At the DFT-r2SCAN level, Sc₄P₃N (space group Pm-3m) shows a conventional cell volume of 137.2 Å³ and a number of atoms in the cell of 8.
At the OFR2 level, Zr₆RuGa₂ (space group P-62m) shows a conventional cell volume (9 atoms) of 178.6 Å³.
According to DFT-r2SCAN, W₂N₃ (ditungsten trinitride) (space group Cm) has a conventional cell volume (Z = 4) of 217.4 Å³.
According to HSE06+D3, Hf₂Zr₂S₅Se₃ (space group Pm) has a conventional cell volume of 288.7 Å³ and a number of atoms in the cell of 12.
According to rev-vdW-DF2, Zr2S3OI4 (space group P1) has a conventional cell volume of 293.5 Å³, a number of atoms in the cell of 10 and a volume per atom of 29.35 Å³.
According to DFT-HSE06, RbK₂H₂F (space group I4/mmm) has a conventional cell volume of 273.9 Å³ and a number of atoms in the cell of 12.
According to DFT-HSE06, Cd₂SnGeAs₄ (space group I-42m) has a conventional cell volume (16 atoms) of 429.2 Å³.
At the DFT-PBEsol level, ZnSiO₃ (zinc metasilicate) (space group Amm2) shows a conventional cell volume of 130.0 Å³, a number of atoms in the cell of 10 and a volume per atom of 13.00 Å³.
According to DFT-PBEsol, Sc3C2 (space group P-3m1) has a conventional cell volume (5 atoms) of 80.37 Å³.
At the DFT-r2SCAN level, SrNb₂O₄ (space group Pmmn) shows a conventional cell volume (Z = 4) of 375.5 Å³.
According to r2SCAN+U, BaFe₄InO₇ (space group P2₁) has a conventional cell volume (Z = 2) of 348.9 Å³.
At the DFT-PBEsol level, Ir2GaAl (space group P4/mmm) shows a conventional cell volume of 54.25 Å³ and a number of formula units Z of 1.
At the HISS+SOC level, LaNi₃Cu₂ (space group P6/mmm) shows a conventional cell volume (6 atoms) of 87.48 Å³ and a volume per atom of 14.58 Å³.
According to DFT-r2SCAN, CaPbMgTe₃ (space group C2/m) has a conventional cell volume (Z = 4) of 751.9 Å³.
According to SevenNet-0 (machine-learned potential), cubic perovskite CsCdF3 (space group Pm-3m) has a conventional cell volume of 95.32 Å³ and a number of atoms in the cell of 5.
According to MACE-MPA-0 (machine-learned potential), Hg2SeTe (space group R3m) has a conventional cell volume (hexagonal axes) of 409.3 Å³ and a number of formula units Z of 3.
At the DFT-r2SCAN level, FeNi8 (space group P-31m) shows a conventional cell volume of 95.76 Å³, a number of formula units Z of 1 and a volume per atom of 10.64 Å³.
According to vdW-DF3-opt2, InGeSe (space group R-3m) has a conventional cell volume (hexagonal axes, 18 atoms) of 498.2 Å³ and a volume per atom of 27.68 Å³.
According to DFT-PBEsol, SrPb₂SnO (space group P4/mmm) has a conventional cell volume of 124.9 Å³, a number of formula units Z of 1 and a volume per atom of 24.99 Å³.
At the DFT-r2SCAN level, ZrAg₂₀Au₁₅ (space group Pmm2) shows a conventional cell volume (Z = 1) of 630.0 Å³ and a volume per atom of 17.50 Å³.
According to DFT-PBE, AlCu (space group R-3m) has a conventional cell volume (hexagonal axes) of 82.80 Å³ and a number of formula units Z of 3.
At the DFT-PBEsol level, Ni₆Cu₅Al (space group Immm) shows a conventional cell volume of 261.8 Å³ and a number of formula units Z of 2.
At the DFT-r2SCAN level, Hg4SSe2Te (space group I-42m) shows a conventional cell volume of 479.9 Å³ and a number of formula units Z of 2.
At the r2SCAN+U level, quadruple perovskite CaCu₃Mn₄O₁₂ shows a conventional cell volume of 373.2 Å³ and a number of formula units Z of 2.